Calculated properties

| Crystal | Space group | Theory | Band gap at 300 K in r2SCAN [eV] |
|---|---|---|---|
| GaAl7N8 | Cm | r²SCAN | 3.97 |
| AlPSi | R3m, #160 | r²SCAN | 1.24 |